Simulation summary

Task: estimate the r²SCAN+rVV10 result for La8Sb3P3 (C2).
Answer: D(E$_{F}$) with spin-orbit interaction 0.83 per eV per atom

Task: estimate the DFT (r2SCAN) result for tetragonal FeSn$_{4}$ (I4/mmm).
Answer: D(E$_{F}$) with spin-orbit interaction 0.40 per eV per atom

Task: estimate the r²SCAN+rVV10 result for trigonal Cs$_{3}$GaPu$_{2}$Br$_{9}$ (P$\bar{3}$m1).
Answer: D(E$_{F}$) with spin-orbit interaction 0.45 per eV per atom

Task: estimate the DFT (r2SCAN) result for tetragonal TiFeRhPt (I$\bar{4}$m2).
Answer: D(E$_{F}$) with spin-orbit interaction 0.67 per eV per atom and E$_{coh}$ with spin-orbit coupling 5.57 eV per atom